Simulation summary

According to r2SCAN+rVV10, La₄SiPSe₂ (P2/m) has a shear modulus of 41.2 GPa, a Young's modulus of 104 GPa, a Poisson ratio of 0.26, a density of 5.58 g/cm³, a hydrostatic bulk modulus of 70.4 GPa and a universal anisotropy index of 1.2. At the r²SCAN level, the Ca-Mn-Bi compound CaMn₂Bi₂ (P3̄m1) shows a shear modulus of 23 GPa and a Young's modulus of 59 GPa. At the r²SCAN level, SrCaO2 (R-3m) shows a shear modulus of 67.7 GPa, a Young's modulus of 167 GPa, a Poisson ratio of 0.23, a density of 4.30 g/cm³, a hydrostatic bulk modulus of 104 GPa and a universal anisotropy index of 0.02. According to r²SCAN, Ge2ON2 (Cmc21) has a shear modulus of 66 GPa and a Young's modulus of 157 GPa. At the r²SCAN level, discandium trisulfide (R3̄c) shows a shear modulus of 39 GPa and a Young's modulus of 102 GPa. At the r²SCAN level, Gd4IrCd (F-43m) shows a shear modulus of 28.6 GPa, a Young's modulus of 74.4 GPa, a Poisson ratio of 0.30, a density of 9.58 g/cm³, a hydrostatic bulk modulus of 61.4 GPa and a universal anisotropy index of 0.01. At the r2SCAN+rVV10 level, cesium silver yttrium bromide (Cs₂AgYBr₆) (Fm3̄m) shows a shear modulus of 11.0 GPa, a Young's modulus of 29.0 GPa, a Poisson ratio of 0.33, a density of 4.51 g/cm³, a hydrostatic bulk modulus of 27.7 GPa and a universal anisotropy index of 0.23. According to r²SCAN, strontium gallium tin sulfide (Sr₂GaSnS₅) (Cmc2₁) has a shear modulus of 20.4 GPa, a Young's modulus of 53.4 GPa, a Poisson ratio of 0.31, a density of 4.06 g/cm³, a hydrostatic bulk modulus of 46.9 GPa and a universal anisotropy index of 1.6. According to r²SCAN, barium manganese oxide (BaMn₃O₆) (C2/m) has a shear modulus of 39 GPa and a Young's modulus of 100 GPa. According to r²SCAN, barium palladium silicide (BaPdSi₂) (Pmmn) has a shear modulus of 26.9 GPa, a Young's modulus of 71.0 GPa, a Poisson ratio of 0.32, a density of 5.45 g/cm³, a hydrostatic bulk modulus of 64.1 GPa and a universal anisotropy index of 2.9. According to r²SCAN, the Ti-Co compound Ti₃Co₂ (P4/mmm) has a shear modulus of 78.3 GPa, a Young's modulus of 199 GPa, a Poisson ratio of 0.27, a density of 6.17 g/cm³, a hydrostatic bulk modulus of 145 GPa and a universal anisotropy index of 0.11. At the r²SCAN level, Ba4Be3Si20 (Pm-3n) shows a shear modulus of 62 GPa and a Young's modulus of 148 GPa. At the r²SCAN level, HoMn2Al2C (P4/mmm) shows a shear modulus of 101.2 GPa and a Young's modulus of 244 GPa. At the r²SCAN level, Ca2Cu5Al5 (Pmmm) shows a shear modulus of 61.7 GPa, a Young's modulus of 151 GPa, a Poisson ratio of 0.23, a density of 4.48 g/cm³, a hydrostatic bulk modulus of 91.1 GPa and a universal anisotropy index of 0.09. According to r²SCAN, Y₃Mg₃PdCuGa (P6̄) has a shear modulus of 25.2 GPa, a Young's modulus of 67.2 GPa, a Poisson ratio of 0.33, a density of 4.88 g/cm³, a hydrostatic bulk modulus of 66.3 GPa and a universal anisotropy index of 1.9. According to r²SCAN, Ti2In (P-3m1) has a shear modulus of 54 GPa and a Young's modulus of 139 GPa.